Simulation summary

1. RhPt3Cu2 in P4/mmm: DFT (r2SCAN) mean Bader basin volume (Rh) 13.4 Å³, mean Bader basin volume (Pt) 16.5 Å³, mean Bader basin volume (Cu) 10.1 Å³
2. cubic ZrMg6S8 in Fm-3m: DFT (r2SCAN) mean Bader basin volume (Mg) 5.7 Å³, mean Bader basin volume (Zr) 11.9 Å³, mean Bader basin volume (S) 29.8 Å³
3. monoclinic NbHfSr2O6 in C2/m: DFT (r2SCAN) mean Bader basin volume (Sr) 16.4 Å³, mean Bader basin volume (Hf) 9.9 Å³, mean Bader basin volume (Nb) 9.7 Å³, mean Bader basin volume (O) 13.6 Å³
4. monoclinic MoNbSe5 in P2_1/m: r2SCAN+rVV10 mean Bader basin volume (Nb) 12.8 Å³, mean Bader basin volume (Mo) 13.8 Å³, mean Bader basin volume (Se) 25.3 Å³
5. YUC2 in R-3m: DFT (r2SCAN) mean Bader basin volume (Y) 14.3 Å³, mean Bader basin volume (U) 17.5 Å³, mean Bader basin volume (C) 16.4 Å³
6. Ba2CaCr2F14 in P2/c: r2SCAN+U mean Bader basin volume (Ba) 23.6 Å³, mean Bader basin volume (Ca) 12.9 Å³, mean Bader basin volume (Cr) 6.4 Å³, mean Bader basin volume (F) 14.6 Å³
7. Au4GaBi in C2/m: DFT (r2SCAN) mean Bader basin volume (Au) 22.3 Å³, mean Bader basin volume (Ga) 12.4 Å³, mean Bader basin volume (Bi) 26.2 Å³
8. monoclinic GaZn3 in P2_1/m: DFT (r2SCAN) mean Bader basin volume (Zn) 15.0 Å³, mean Bader basin volume (Ga) 17.4 Å³
9. CaY2Sb2 in P4/mbm: r2SCAN+rVV10 mean Bader basin volume (Ca) 16.0 Å³, mean Bader basin volume (Y) 19.5 Å³, mean Bader basin volume (Sb) 41.5 Å³
10. O3-type VNaS2: DFT (r2SCAN) mean Bader basin volume (Na) 8.8 Å³, mean Bader basin volume (V) 9.9 Å³, mean Bader basin volume (S) 26.8 Å³
11. tetragonal GaRh5Ca2P2 in P4/mbm: DFT (r2SCAN) mean Bader basin volume (Ca) 11.6 Å³, mean Bader basin volume (Rh) 18.3 Å³, mean Bader basin volume (Ga) 15.2 Å³, mean Bader basin volume (P) 13.2 Å³
12. cubic PaGdBa2O6 in Fm-3m: DFT (r2SCAN) mean Bader basin volume (Ba) 25.5 Å³, mean Bader basin volume (Gd) 13.9 Å³, mean Bader basin volume (Pa) 15.1 Å³, mean Bader basin volume (O) 15.7 Å³
13. tetragonal Ag2SrAs2 in P4/nmm: DFT (r2SCAN) mean Bader basin volume (Sr) 19.6 Å³, mean Bader basin volume (Ag) 20.7 Å³, mean Bader basin volume (As) 25.1 Å³
14. ScRu2Al10 in Cmcm: DFT (r2SCAN) mean Bader basin volume (Sc) 12.4 Å³, mean Bader basin volume (Ru) 39.1 Å³, mean Bader basin volume (Al) 11.4 Å³
15. monoclinic Nb2TiTe6 in C2/m: r2SCAN+rVV10 mean Bader basin volume (Ti) 10.9 Å³, mean Bader basin volume (Nb) 15.6 Å³, mean Bader basin volume (Te) 33.9 Å³
16. Ca2MgCu3 in P63/mmc: DFT (r2SCAN) mean Bader basin volume (Ca) 14.7 Å³, mean Bader basin volume (Mg) 9.6 Å³, mean Bader basin volume (Cu) 25.8 Å³